Simulation summary

BEEF-vdW run on Au3Li (space group P4/mmm) finished: density of states within about 0.2 eV of the Fermi level = 0.258 states/eV per atom